Q: What does r2SCAN meta-GGA give for the (110) surface of Ti3NbFe2 in P4/mmm (6.2 Å film)?
A: The density of states within about 0.2 eV of the Fermi energy is 0.769 states/eV per atom.

Q: What does DFT (PBEsol) give for Sr₂AuCu₃As₄ (strontium gold copper arsenide) in P4̄m2, tetragonal?
A: The density of states within about 0.4 eV of the Fermi energy is 0.333 states/eV per atom.

Q: What does r2SCAN meta-GGA give for the Ca-Ni-Zn-Al compound CaNi₃ZnAl in P2/m, monoclinic?
A: The elastic stiffness constant C44 is 55.4 GPa, the elastic stiffness constant C55 is 52.3 GPa, the elastic stiffness constant C66 is 68.0 GPa, the elastic stiffness constant C15 is 6.0 GPa, the elastic stiffness constant C25 is -11.4 GPa and the elastic stiffness constant C35 is -1.3 GPa.

Q: What does r2SCAN+U give for Mg₂Ge₃O₈ in P6₃mc, hexagonal?
A: The net magnetic moment μ is 0.00 μ_B/atom.

Q: What does r2SCAN meta-GGA give for Sc₂Co₃Si₅ (scandium cobalt silicide) in C2/c, monoclinic (remark: metallic, and in good metals electrons carry most of the heat)?
A: The B/G ratio is 1.79, the speed of sound (longitudinal) is 7.51 km s⁻¹, the transverse sound velocity is 4.25 km s⁻¹, the average sound speed v_avg is 4.73 km s⁻¹, the θ_D is 591 K and the lower limit of lattice thermal conductivity is 1.6 W/mK.

Task: estimate the r2SCAN meta-GGA result for Ba4Zn3F14 in P-62m.
Answer: B/G ratio 2.61, speed of sound (longitudinal) 4.52 km s⁻¹, transverse sound velocity 2.28 km s⁻¹, average sound speed v_avg 2.55 km s⁻¹, θ_D 306 K and lower limit of lattice thermal conductivity 0.82 W/mK

Task: estimate the r2SCAN meta-GGA result for the (001) surface of Nb3B2 in P4/mbm (ending in 2 Nb over NbB2).
Answer: E_vac − E_F 4.20 eV
Experimentally, Nb3B2 (P4/mbm) has a work function of 3.35 eV (extrapolated to 0 K from linear high-temperature dependence).

Task: estimate the r2SCAN+rVV10 result for C₁₃H₁₄N₄O₄ in P1̄, triclinic.
Answer: m_e* 8.60 m_0